Simulation summary

| crystal | symmetry | measured | functional | result |
|---|---|---|---|---|
| CaCuTi(PO4)3 | R3c | - | r2SCAN | modulus of rigidity 60.3 GPa; E-modulus 157 GPa; Poisson ratio (ν) 0.30; calculated density 3.20 g cm⁻³; bulk modulus 132 GPa; universal anisotropic index 0.03 |
| Ba2ZnAs2 | Ibam | - | r2SCAN | modulus of rigidity 22 GPa; E-modulus 55 GPa |
| TaMn2Al5 | I4/mmm | - | r2SCAN | modulus of rigidity 96.5 GPa; E-modulus 224 GPa; Poisson ratio (ν) 0.16; calculated density 6.09 g cm⁻³; bulk modulus 110 GPa; universal anisotropic index 0.30 |
| Mn6GeSi | Amm2 | - | r2SCAN | modulus of rigidity 69.7 GPa; E-modulus 169 GPa; Poisson ratio (ν) 0.21; calculated density 6.81 g cm⁻³; bulk modulus 97.3 GPa; universal anisotropic index 0.30 |
| triclinic MoO3·H2O | - | - | r2SCAN | modulus of rigidity 14 GPa; E-modulus 37 GPa |
| jimboite (manganese orthoborate) | - | - | r2SCAN+U | modulus of rigidity 54 GPa; E-modulus 142 GPa |
| LaNi3CuAl | P2/m | - | r2SCAN | modulus of rigidity 50.2 GPa; E-modulus 133 GPa; Poisson ratio (ν) 0.32; calculated density 7.46 g cm⁻³; bulk modulus 123 GPa; universal anisotropic index 0.27 |
| PtGeO4 | C2/m | - | r2SCAN+rVV10 | modulus of rigidity 58.7 GPa; E-modulus 144 GPa; Poisson ratio (ν) 0.23; calculated density 8.21 g cm⁻³; bulk modulus 44.5 GPa; universal anisotropic index 12 |
| ScTiIr2 | P4/mmm | - | r2SCAN | modulus of rigidity 91.3 GPa; E-modulus 238 GPa; Poisson ratio (ν) 0.30; calculated density 12.5 g cm⁻³; bulk modulus 200 GPa; universal anisotropic index 0.23 |
| wakefieldite (yttrium vanadate) | - | Young's modulus 133 GPa | r2SCAN+U | modulus of rigidity 53 GPa; E-modulus 141 GPa |
| Be2SnGeAs4 | P222_1 | - | r2SCAN+rVV10 | modulus of rigidity 51 GPa; E-modulus 125 GPa |
| MgPdO3 | P-31c | - | r2SCAN+rVV10 | modulus of rigidity 66 GPa; E-modulus 174 GPa |
| MoRu7 | P-6m2 | - | r2SCAN | modulus of rigidity 196 GPa; E-modulus 490 GPa |
| LaMgSn6 | P4/mmm | - | r2SCAN | modulus of rigidity 20.9 GPa; E-modulus 55.8 GPa; Poisson ratio (ν) 0.33; calculated density 6.85 g cm⁻³; bulk modulus 55.8 GPa; universal anisotropic index 0.29 |
| Li15Au4 | I-43d | - | r2SCAN | modulus of rigidity 13.3 GPa; E-modulus 34.8 GPa; Poisson ratio (ν) 0.30; calculated density 4.76 g cm⁻³; bulk modulus 29.6 GPa; universal anisotropic index 0.22 |
| SrCrF5 | P2_12_12_1 | - | r2SCAN+U | modulus of rigidity 20.6 GPa; E-modulus 52.5 GPa; Poisson ratio (ν) 0.27; calculated density 4.20 g cm⁻³; bulk modulus 35.4 GPa; universal anisotropic index 1.2 |